DFT results

We ran r²SCAN on Zr6P2N (C2/m, monoclinic) and found that its E_hull is 27 meV per atom, its cohesion energy is 6.33 eV per atom, its total DOS at the Fermi energy is 0.54 per eV per atom, its Sommerfeld constant without mass enhancement is 11.43 mJ/(mol K²) and its density ρ is 6.43 g cm⁻³.

We ran r2SCAN+rVV10 on BOS (Pm, monoclinic) and found that its E_hull is 130 meV per atom, its cohesion energy is 5.53 eV per atom, its total DOS at the Fermi energy is 0.12 per eV per atom, its Sommerfeld constant without mass enhancement is 0.84 mJ/(mol K²) and its density ρ is 2.34 g cm⁻³.